tetragonal CeCd2F8 in I-42m, tetragonal
functional: DFT (r2SCAN)
cell volume V: 320.1 Å³
number of atoms in the cell: 22

Ba2SrMg2P4 in C2/m
functional: DFT (PBEsol)
cell volume V (18 atoms): 460.0 Å³

rhombohedral PbAuI3 in R-3, rhombohedral
functional: r²SCAN+rVV10
conventional cell volume (hexagonal axes): 1133 Å³
number of formula units Z: 6

tetragonal HfPtNiSi2 in I-4m2, tetragonal
functional: DFT (PBEsol)
cell volume (10 atoms): 144.7 Å³
volume per atom: 14.47 Å³

MgScZnNi in F-43m
functional: DFT (r2SCAN)
cell volume V (Z = 4): 256.3 Å³

KAg2SbS3 in P-1
functional: AM05
unit cell volume: 690.2 Å³
number of atoms in the cell: 28

Zn4GeSi3N8 in P-4
functional: DFT (PBE)
cell volume V: 173.8 Å³
number of formula units Z: 1

trigonal In2PAs in P3m1, trigonal
functional: DFT (PBE)
unit-cell volume (4 atoms): 112.0 Å³

Ti2NbZn in I4/mmm
functional: DFT (LDA)
unit cell volume (Z = 2): 123.7 Å³
volume per atom: 15.47 Å³

rock-salt InN in Fm-3m, cubic
functional: DFT (PBE)
conventional cell volume: 106.9 Å³
number of formula units Z: 4
volume per atom: 13.37 Å³

trigonal Li24Hf12AsN23 in P31m, trigonal
functional: DFT (r2SCAN)
unit cell volume (Z = 1): 613.8 Å³
volume per atom: 10.23 Å³

monoclinic Rb4ZnFe2GeS8 in P2, monoclinic
functional: DFT (r2SCAN)
cell volume (Z = 1): 443.4 Å³
volume per atom: 27.71 Å³